r²SCAN predicts that Pd3GeSi2 in P21/c has a conventional cell volume (Z = 4) of 365.5 Å³. r2SCAN+rVV10 predicts that orthorhombic La₂SbN in Pnma, orthorhombic has a conventional cell volume (Z = 4) of 438.9 Å³. PBEsol gives tetragonal ordered MgGe₀.₅Si₀.₅P₂ in I-4, tetragonal a unit cell volume (16 atoms) of 342.1 Å³. SG4 predicts that tetragonal calcium cadmium mercury germanide Ca₂CdHgGe₂ in P-4m2, tetragonal has a conventional cell volume of 139.0 Å³, a number of formula units Z of 1 and a volume per atom of 23.16 Å³. r²SCAN predicts that orthorhombic barium tin sulfide BaSnS₃ in Cmcm, orthorhombic has a conventional cell volume of 496.5 Å³ and a number of atoms in the cell of 20. r2SCAN+U gives orthorhombic calcium manganese iron oxide Ca₂MnFeO₅ in Ima2, orthorhombic a unit cell volume of 441.7 Å³ and a number of atoms in the cell of 36. r²SCAN gives rhombohedral thallium zinc chloride Tl₄ZnCl₆ in R-3c, rhombohedral a conventional cell volume (hexagonal axes) of 1925 Å³ and a number of atoms in the cell of 66. EAM (force field) gives Mg4Au3Cu in R-3m a volume of the conventional unit cell (hexagonal axes, 24 atoms) of 447.8 Å³ and a volume per atom of 18.66 Å³. r2SCAN+rVV10 predicts that monoclinic Li₈Cd₄InSn₂SbTe₁₆ in Pm, monoclinic has a conventional cell volume of 1043 Å³ and a number of formula units Z of 1. SevenNet-0 (machine-learned potential) predicts that rhombohedral SnSiGe₂ in R3m, rhombohedral has a unit cell volume (hexagonal axes) of 306.3 Å³ and a number of formula units Z of 3. PET-OMat-S (machine-learned potential) gives tetragonal Y₄CS₃ in I4/mmm, tetragonal a unit cell volume of 323.0 Å³ and a number of atoms in the cell of 16. BEEF-vdW predicts that tetragonal ordered Hf₀.₅Zr₁.₅Pd in P4mm, tetragonal has a volume of the unit cell (6 atoms) of 121.4 Å³. PBEsol gives cubic thorium cadmium carbide Th₃Cd₂C in P4₁32, cubic a cell volume of 559.9 Å³ and a number of atoms in the cell of 24. PBE predicts that Ta3CN2 in Amm2 has a unit cell volume (12 atoms) of 141.5 Å³ and a volume per atom of 11.79 Å³. HSE06 predicts that BaAs2 in C2/c has a unit cell volume (12 atoms) of 343.7 Å³ and a volume per atom of 28.64 Å³. r²SCAN predicts that In2Al2BAs3P2 in Cm has a volume of the conventional unit cell (20 atoms) of 433.6 Å³.